Computed values

At the r2SCAN level, YCoB2 in Pnma (300 K) shows a κ_L along a of 24 W/m·K, a phonon thermal conductivity along b of 28 W/m·K and a phonon thermal conductivity parallel to c of 26 W/m·K.

According to r2SCAN, HgAl2Se4 in Fd-3m has a vibrational free energy F_vib at T = 50 K of 31 meV per atom, a vibrational free energy F_vib at T = 100 K of 26 meV per atom, a vibrational free energy F_vib at T = 200 K of 6 meV per atom, a vibrational free energy F_vib at T = 298 K of -26 meV per atom, a vibrational free energy F_vib at T = 600 K of -164 meV per atom and a vibrational free energy F_vib at T = 1000 K of -407 meV per atom.

At the HSE06 level, FeIrMnGa in F-43m shows a cell volume per atom of 14 A^3/atom.

According to r2SCAN, Mg4TaPd5 in P4/mmm has a mean net atomic charge of Mg from Bader analysis of 1.57 e, a mean net atomic charge of Ta from Bader analysis of 1.09 e and a mean net atomic charge of Pd from Bader analysis of -1.48 e.